DFT results

MACE-MPA-0 (machine-learned potential) predicts that Pd2AgAs (space group Fm-3m) has a unit cell volume of 260.2 Å³ and a number of atoms in the cell of 16.
r²SCAN gives Al2GeC2 (space group P-3m1) a unit cell volume of 63.00 Å³ and a number of atoms in the cell of 5.
EAM (force field) gives Co2NiPd (space group P4/nmm) a unit cell volume of 96.60 Å³ and a number of formula units Z of 2.
HISS gives V3Cr (space group Immm) (remark: doubtful: it relaxed to a cell whose proportions differ from the given one's by over 8%) a unit cell volume (Z = 2) of 99.15 Å³.
SevenNet-l3i5 (machine-learned potential) gives MgCdZn2Sn2O8 (space group C2/m) a unit cell volume of 352.2 Å³ and a number of formula units Z of 2.
GGA-PBE predicts that LuPtAuIn (space group F-43m) has a unit cell volume of 319.4 Å³ and a number of atoms in the cell of 16.
GGA-PBEsol gives Mo2CrN3 (space group R32) a unit cell volume (hexagonal axes, 36 atoms) of 331.7 Å³.
SevenNet-0 (machine-learned potential) predicts that MgCu4P2 (space group R-3m) has a unit cell volume (hexagonal axes) of 289.3 Å³ and a number of atoms in the cell of 21.
GGA-PBEsol gives MgZnO2 (space group P63mc) a unit cell volume of 94.95 Å³ and a number of atoms in the cell of 8.
r²SCAN predicts that Cs2OsO2F4 (space group I4/mmm) has a unit cell volume of 375.5 Å³ and a number of atoms in the cell of 18.
SevenNet-0 (machine-learned potential) gives CdHgSeTe (space group R3m) a unit cell volume (hexagonal axes) of 804.4 Å³ and a number of formula units Z of 6.
HSE predicts that CaAl2ThO6 (space group Pmn21) has a unit cell volume of 209.0 Å³ and a number of atoms in the cell of 20.
r2SCAN+rVV10 gives Cs2Ag2MgBr6 (space group R-3m) a unit cell volume (hexagonal axes, 33 atoms) of 1095 Å³.
r2SCAN+U gives RbTlNpF6 (space group P-31c) a unit cell volume (Z = 2) of 378.5 Å³.
GFN1-xTB (tight binding) predicts that In4P2AsSb (space group I-4) has a unit cell volume (16 atoms) of 457.0 Å³.
HSE predicts that barium yttrium oxide (BaY2O4) (space group Pnma) has a unit cell volume of 433.2 Å³ and a number of formula units Z of 4.
HSE gives YTi2N3 (space group P-3m1) a unit cell volume (Z = 1) of 64.48 Å³ and a volume per atom of 10.75 Å³.
GGA-PBEsol gives SrLaPSe (space group R3m) a unit cell volume (hexagonal axes, Z = 3) of 340.7 Å³ and a volume per atom of 28.39 Å³.
GGA-PBEsol predicts that RbBi2 (space group Fd-3m) has a unit cell volume (Z = 8) of 855.4 Å³.
r²SCAN predicts that CdSe (space group Fm-3m) has a unit cell volume (Z = 4) of 183.8 Å³.
MACE-MPA-0 (machine-learned potential) predicts that Ba2CrSi2O8 (space group P4bm) has a unit cell volume (Z = 2) of 391.2 Å³.
r2SCAN+SOC predicts that Ba3La3AlGa2Si3 (space group C2) has a unit cell volume (24 atoms) of 732.1 Å³.
r²SCAN predicts that LiGaS2 (space group I-42d) has a unit cell volume of 319.6 Å³ and a number of formula units Z of 4.
GFN1-xTB (tight binding) predicts that AgI3 (space group R-3m) has a unit cell volume (hexagonal axes, Z = 3) of 459.7 Å³ and a volume per atom of 38.31 Å³.
r2SCAN+rVV10 gives magnesium bromide (MgBr2) (space group P-3m1) a unit cell volume (Z = 1) of 79.47 Å³.
r²SCAN gives orthorhombic gadolinium orthoferrite a unit cell volume (Z = 4) of 229.4 Å³.
r²SCAN predicts that niobium phosphide (NbP) (space group I4_1md) has a unit cell volume (8 atoms) of 127.4 Å³.
r²SCAN predicts that Sr4CaTi4VN10 (space group P2_1/m) has a unit cell volume of 565.2 Å³ and a number of atoms in the cell of 40.
r2SCAN+U predicts that K5Mo11O31 (space group P1) has a unit cell volume (Z = 1) of 600.7 Å³.
r2SCAN+D3(BJ)-ATM predicts that CaIn2Se4 (space group Fd-3m) has a unit cell volume of 1579 Å³ and a number of formula units Z of 8.
r²SCAN gives SmPdAl (space group Pnma) a unit cell volume of 246.2 Å³ and a number of formula units Z of 4.
r2SCAN+U predicts that ZnCo2O4 (space group Fd-3m) has a unit cell volume (56 atoms) of 525.3 Å³.